Simulation summary

a-Si:H (8 at.% H, ρ = 2.391 g/cm³) | r²SCAN+rVV10 (remark: a learned potential made the glass) | pressure P: 4.3 GPa
SrAgSi (space group P63/mmc), on the lattice of SrCuSi | LDA (remark: doubtful: the average over energy may be far from the value at the Fermi level itself, and can even change the other way) | near-Fermi-level density of states (DOS, window half-width ≈ 0.2 eV): 0.526 states/eV per atom
MgPtZn4 (space group P6/mmm) | r2SCAN | CIELAB lightness L*: 86 | a* value: 1 | colour coordinate b*: 3 | chroma C*: 3
β-Al0.5In0.5GaO3/β-In0.5Ga1.5O3 on β-Al0.25In0.5Ga1.25O3(010) | a dielectric-dependent hybrid + spin-orbit coupling | conduction band offset Ec(β-In0.5Ga1.5O3) − Ec(β-Al0.5In0.5GaO3): -0.372 eV | theoretical bandgap of β-Al0.5In0.5GaO3: 4.66 eV | theoretical bandgap of β-In0.5Ga1.5O3: 4.42 eV
Ti2W3Sn (space group Cmmm) | PET-OMat-S (machine-learned potential) | average volume per atom: 16.8 Å^3/atom
delafossite ScCuO2 (space group R-3m), Fe dopant on a Cu site, 1/7 substitution | vdW-DF (remark: doubtful: it includes the strain energy of another functional's geometry) | energy of substitution: 0.63 eV
Ir3Cu4Al3 (space group P-1), Ag dopant on a Cu site (next to 4 Al, 4 Cu and 3 Ir), 1/12 substitution | optB88-vdW (remark: doubtful: it includes the strain energy of another functional's geometry) | energy of substitution: 0.39 eV
BiScCl6 (space group C2) | r²SCAN+rVV10 | theoretical single-layer band gap: 4.12 eV | theoretical single-layer band gap including spin-orbit interaction: 3.37 eV
LaGeBO5 (space group P31) | HSE06 | theoretical smallest direct band-gap energy Eg,dir: 6.10 eV
rock salt cadmium(II) sulfide (space group Fm-3m) | HSE06 | theoretical smallest direct band-gap energy Eg,dir: 2.88 eV [expt.: CdS (wurtzite, P63mc): band gap 2.42 eV (at Γ)]
Mo6PtRh (space group Pm-3) | PBEsol | Poisson's ratio (Voigt–Reuss–Hill average): 0.343 | aggregate compressional wave velocity VP: 5.927 km/s | polycrystalline shear wave velocity: 2.897 km/s | Debye temperature from elastic constants: 392.1 K
Rh2WO7 (space group P2_1/c) | r²SCAN+rVV10 (remark: the magnetic order is undecided) | net magnetization: 0.19 Bohr magnetons per atom
Ti2FePtSb2 (space group I-42d) | r2SCAN (remark: signs depend on the cell's orientation) | e14 component of the piezoelectric stress tensor: 1.36 C/m2 | e36 component of the piezoelectric stress tensor: 1.92 C/m2
MgBe2S3 (space group Cc), Cl dopant on a S site, Wyckoff position 4a at (0.35, 0.4, 0.09), chemical potentials most favourable to the defect | r²SCAN with HSE06 band edges (remark: further charges may be stable) | midgap formation energy: 0.43 eV
AgZn7Hf8F48 (space group P-1) | r2SCAN | calculated density: 5.18 g/cm^3 | E_compound − E_competing phases: 19 meV per atom | atomization energy per atom: 5.10 eV atom⁻¹
Zr2Ni2GaSb(110) surface (space group I-42d), 6.3 Å thick | LDA (remark: doubtful: it includes the strain energy of another functional's geometry) | surface energy: 2.12 J m-2